First-principles data

Al7In4GeAs10Sb2 (space group Cm), two solute atoms far from each other by DFT-r2SCAN (remark: doubtful: the reference from which the result counts may be unsound) -> pair interaction energy (negative = attractive) -0.091 eV